We ran r²SCAN on Ba$_{2}$Rh$_{5}$Sb$_{4}$ (Fmmm) and found that its Ba 5p orbital occupancy per atom is 6.0, its band center ε_5p − E$_{F}$ of occupied Ba states is -13.76 eV, its Rh 4d orbital occupancy per atom is 8.6, its band center ε_4d − E$_{F}$ of occupied Rh states is -2.51 eV, its Sb 5s orbital occupancy per atom is 1.6 and its band center ε_5s − E$_{F}$ of occupied Sb states is -10.23 eV.

We ran r²SCAN on Rb$_{4}$AmO$_{4}$ (C2/m) and found that its Rb 4p orbital occupancy per atom is 5.9, its band center ε_4p − E$_{F}$ of occupied Rb states is -12.26 eV, its Am 6d orbital occupancy per atom is 1.4, its band center ε_6d − E$_{F}$ of occupied Am states is -3.28 eV, its Am 5f orbital occupancy per atom is 5.9 and its band center ε_5f − E$_{F}$ of occupied Am states is -1.63 eV.

We ran r²SCAN on Sr$_{3}$AlN$_{3}$ (P6$_{3}$/m) and found that its Al 3p orbital occupancy per atom is 1.2, its band center ε_3p − E$_{VBM}$ of occupied Al states is -1.99 eV, its N 2p orbital occupancy per atom is 4.7 and its band center ε_2p − E$_{VBM}$ of occupied N states is -1.08 eV.

When LiBC$_{2}$O$_{4}$F$_{2}$·2H$_{2}$O (P2$_{1}$/c) is calculated with r²SCAN+rVV10, the H 1s orbital occupancy per atom is 0.3, the band center ε_1s − E$_{VBM}$ of occupied H states is -6.59 eV, the B 2p orbital occupancy per atom is 0.9, the band center ε_2p − E$_{VBM}$ of occupied B states is -6.85 eV, the C 2p orbital occupancy per atom is 1.9 and the band center ε_2p − E$_{VBM}$ of occupied C states is -6.46 eV.

When C$_{16}$H$_{16}$BrNO$_{2}$ (P$\bar{1}$) is calculated with r²SCAN+rVV10, the C 2p orbital occupancy per atom is 2.7, the band center ε_2p − E$_{VBM}$ of occupied C states is -5.50 eV, the H 1s orbital occupancy per atom is 0.7, the band center ε_1s − E$_{VBM}$ of occupied H states is -5.83 eV, the O 2p orbital occupancy per atom is 4.2 and the band center ε_2p − E$_{VBM}$ of occupied O states is -5.47 eV.

We ran r²SCAN on NaPbPdO$_{4}$ (C2/c) and found that its O 2p orbital occupancy per atom is 4.9 and its band center ε_2p − E$_{VBM}$ of occupied O states is -3.48 eV.

When NdAg2Si2 (I4/mmm) is calculated with r²SCAN, the Nd 5d orbital occupancy per atom is 2.3, the band center ε_5d − E$_{F}$ of occupied Nd states is -2.66 eV, the Ag 4d orbital occupancy per atom is 9.7, the band center ε_4d − E$_{F}$ of occupied Ag states is -5.67 eV, the Si 3p orbital occupancy per atom is 3.2 and the band center ε_3p − E$_{F}$ of occupied Si states is -3.40 eV.

We ran r²SCAN on Sr$_{2}$CoPdIn$_{4}$ (Amm2) and found that its Co 3d orbital occupancy per atom is 7.8, its band center ε_3d − E$_{F}$ of occupied Co states is -2.05 eV, its Pd 4d orbital occupancy per atom is 9.4, its band center ε_4d − E$_{F}$ of occupied Pd states is -3.16 eV, its In 5s orbital occupancy per atom is 1.3 and its band center ε_5s − E$_{F}$ of occupied In states is -5.51 eV.

We ran r²SCAN on Yb$_{5}$Ni$_{4}$Ge$_{10}$ (P4/mbm) and found that its Yb 5d orbital occupancy per atom is 2.1, its band center ε_5d − E$_{F}$ of occupied Yb states is -4.20 eV, its Yb 4f orbital occupancy per atom is 13.7, its band center ε_4f − E$_{F}$ of occupied Yb states is -0.34 eV, its Ni 3d orbital occupancy per atom is 8.8 and its band center ε_3d − E$_{F}$ of occupied Ni states is -2.35 eV.

We ran r²SCAN on Ca2NiAgN (P4/mmm) and found that its Ni 3d orbital occupancy per atom is 8.7, its band center ε_3d − E$_{F}$ of occupied Ni states is -2.22 eV, its Ag 4d orbital occupancy per atom is 9.9, its band center ε_4d − E$_{F}$ of occupied Ag states is -5.35 eV, its N 2p orbital occupancy per atom is 4.6 and its band center ε_2p − E$_{F}$ of occupied N states is -4.04 eV.

We ran r²SCAN+rVV10 on LiSbBr6 (C2/m) and found that its Sb 5s orbital occupancy per atom is 1.4, its band center ε_5s − E$_{VBM}$ of occupied Sb states is -9.75 eV, its Sb 5p orbital occupancy per atom is 2.4, its Br 4p orbital occupancy per atom is 5.3 and its band center ε_4p − E$_{VBM}$ of occupied Br states is -1.35 eV.

We ran r²SCAN on LaAg$_{3}$Ga (Cmcm) and found that its La 5d orbital occupancy per atom is 2.1, its band center ε_5d − E$_{F}$ of occupied La states is -2.18 eV, its La 4f orbital occupancy per atom is 0.1, its band center ε_4f − E$_{F}$ of occupied La states is -1.71 eV, its Ag 4d orbital occupancy per atom is 9.8 and its band center ε_4d − E$_{F}$ of occupied Ag states is -5.03 eV.